DFT results

crystal, space group, system, method, remark, result, experiment
HfZr3Bi2P2, "P3m1, No. 156", -, DFT-r2SCAN, -, DOS at E_F with SOC 0.25 per eV per atom, -
Na2Ag2USe4, C2/m, -, DFT-r2SCAN, -, saturation magnetisation μ_0M_s 0.10 T, -
BaAu4As2, C2/m, -, r2SCAN+rVV10, -, DOS at E_F with SOC 0.24 per eV per atom, -
ZrPt4In, "Cmcm, No. 63", -, DFT-r2SCAN, -, average net Bader charge per Zr atom 1.94 e; average net Bader charge per Pt atom -0.71 e; average net Bader charge per In atom 0.90 e, -
SrCuO2, "Cmcm, No. 63", at 600 K, DFT-r2SCAN, -, median group velocity of heat-carrying phonons along the direction of lowest thermal conductivity 2.0 km s⁻¹; median relaxation time τ of the heat carriers in the most thermally resistive direction 3.9 ps, -
Mn2B3, "Cmcm, No. 63", -, DFT-r2SCAN, -, average volume per atom 8 Å³ per atom, -
La2ThS5, "Pnma, No. 62", at 300 K, DFT-r2SCAN, -, median mean free path (MFP) of heat-conducting phonons 45 nm; thermal-conductivity-weighted median phonon group velocity 2.3 km s⁻¹; τ_median of heat-conducting phonons 16 ps, -
PtIn, C2/m, at 300 K, DFT-r2SCAN, -, cubic force at classical thermal amplitudes (% of harmonic) 22; percentage contribution of four-phonon processes to the scattering of heat-carrying phonons 9; Wigner coherence term as a percentage of total κ_L 13, -
Ag2InGaSe4, I-4, "N on Se's site, in the growth that favours it most", r2SCAN+rVV10 with HSE06 band edges, -, defect formation enthalpy with the Fermi energy at midgap 2.91 eV, -
dehydroxylated pyrophyllite (Al2Si4O11), P-1, "Cl on O's site, site 1a at 0 0 0, in the growth that favours it most", r2SCAN+rVV10 with HSE06 band edges, further charges may be stable, formation energy in the +1 charge state with the Fermi level at the valence band maximum -2.61 eV; formation energy in the 0 charge state with the Fermi level at the valence band maximum 1.84 eV; formation energy in the -1 charge state with the Fermi level at the valence band maximum 6.24 eV, -
wurtzite ZnSe, "P6_3mc, No. 186", antisite Se on the Zn sublattice, r2SCAN with HSE06 band edges, -, (2+/+) level relative to the valence band maximum 0.16 eV; (2+/+) level's depth below the conduction band minimum 2.30 eV; (+/0) level relative to the valence band maximum 0.57 eV; (+/0) level's depth below the conduction band minimum 1.89 eV; (0/-) level relative to the valence band maximum 1.82 eV; (0/-) level's depth below the conduction band minimum 0.64 eV, -
La4Ni2GaGe4, C2/m, -, DFT-r2SCAN, "metallic, and in good metals electrons carry most of the heat", K/μ 1.95; speed of longitudinal sound waves 4.27 km s⁻¹; transverse elastic wave velocity v_t 2.36 km s⁻¹; average speed of sound 2.63 km s⁻¹; θ_D 278 K; minimal lattice thermal conductivity (k_min) 0.63 W m⁻¹ K⁻¹, -
Zr2Si, "Pnma, No. 62", -, DFT-r2SCAN, -, ΔE_f -0.7 eV atom⁻¹, Zr2Si (I4/mcm): formation enthalpy -210 kJ/mol (298 K)
Si2Ge3C, Imm2, -, DFT-PBEsol, -, density of states within about 0.2 eV of the Fermi energy 0.051 states/eV per atom; isotropic shear modulus μ (Hill approximation) 69.24 GPa; Hill-averaged Young's modulus 168.7 GPa; ν (Hill average) 0.218; Vickers hardness (empirical model) 10.46 GPa; longitudinal sound speed in the polycrystalline material 6.565 km s⁻¹, -
CdBeS2, Pmc21, -, DFT-r2SCAN, -, shortest Be–S bond length 2.10 Å; shortest Cd–S bond length 2.52 Å, -
YCu3Si2, "Cmmm, No. 65", -, DFT-PBEsol, -, minimum optical phonon frequency ω_min at the Γ point (imaginary modes negative) 107.7 1/cm; λ 0.310; mean free path l_e of conduction electrons at 300 K 11.54 nm, -
BaMg2Sb2, P-3m1, Te on Sb's site, r2SCAN+rVV10 with HSE06 band edges, -, (+/0) level relative to the valence band maximum 1.34 eV; (+/0) level's depth below the conduction band minimum 0.02 eV, -
SrWON2, "P1, No. 1", "C dopant on a N site, site 1a at 1.0 0.03 0.5", r2SCAN with HSE06 band edges, -, unpaired-electron count n_unp at a net charge of 0 1; unpaired-electron count n_unp at a net charge of -1 0.00, -
Nb4CoPt3, "Pmm2, No. 25", -, DFT-r2SCAN, -, per-atom electron population of the occupied Nb(4d) states 4.3; centroid of the occupied Nb 4d PDOS (E_F = 0) -2.45 eV; per-atom electron population of the occupied Co(3d) states 7.7; centroid of the occupied Co 3d PDOS (E_F = 0) -2.30 eV; per-atom electron population of the occupied Pt(5d) states 8.8; centroid of the occupied Pt 5d PDOS (E_F = 0) -4.19 eV, -
BaAg2BiP, "P4/nmm, No. 129", -, r2SCAN+rVV10, -, mean imaginary part of the interband dielectric function from 800 to 2500 nm 13, -
CsAuZnSe2, "Cmme, No. 67", -, DFT-r2SCAN, -, average volume per atom 29 Å³ per atom, -
TaVSi3C5, P3m1, -, PBEsol+DMFT, -, computed band-gap energy 0.0 eV, -
ZnInAlSe4, I-4, -, r2SCAN+rVV10 and r2SCAN, signs depend on the cell's orientation, piezoelectric constant d14 5.8 pC/N; piezoelectric constant d15 1.1 pC/N; piezoelectric constant d31 1.1 pC/N; piezoelectric constant d36 4.9 pC/N, -
La5YCo3, "C2/m, No. 12", -, DFT-r2SCAN, -, worst-axis resistivity scaling figure of merit ρ_0 × λ 39.2 ×10⁻¹⁶ Ω m², -
YMnC2, "Cmcm, No. 63", spins 90° spiral, DFT-PBEsol, -, net magnetization 0.0 Bohr magnetons per atom, -
Ba6ON2F3, "C2/m, No. 12", -, DFT-r2SCAN, -, "colour parameter L* 41; CIELAB a* (+ red, − green) -3; CIELAB yellow-blue coordinate b* -6; CIELAB chroma 6", -
Hf3GeO8, "P-43m, No. 215", "vacancy on the O sublattice, site 4e at 0.7 0.7 0.7", r2SCAN with HSE06 band edges, further charges may be stable, ZPL position for hole capture by a center of charge +1 3.13 eV; relaxation energy for hole capture in charge state +1 2.02 eV; photoluminescence peak energy for radiative recombination of a valence-band hole with the defect in charge state +1 1.11 eV; luminescence band width at 300 K for capture of a hole by the defect with charge +1 0.82 eV, -
FeRh4Ir4, "I4/mmm, No. 139", -, r2SCAN+SOC, -, magnetocrystalline anisotropy coefficient 5.24 MJ/m³; E_MCA 4.1 meV per magnetic atom; magnetic polarization J (spin only) 0.20 T, -
LaRh2GeBi, P4/nmm, -, DFT-r2SCAN, -, DOS at E_F with SOC 0.53 per eV per atom, -
pyrochlore Lu2V2O7, -, at 9 GPa, MACE-MPA-0 (machine-learned potential), without LO-TO splitting, highest Γ-point phonon frequency 693 1/cm, -
AgSeH, "Ama2, No. 40", -, DFT-r2SCAN, -, energy separation between the two highest valence bands 0.79 eV, -
Ti8GaC4(110) surface, "I4/m, No. 87", "terminated by a half-occupied layer of Ga, with Ti beneath", DFT-r2SCAN, -, surface energy σ 2.2 J/m², -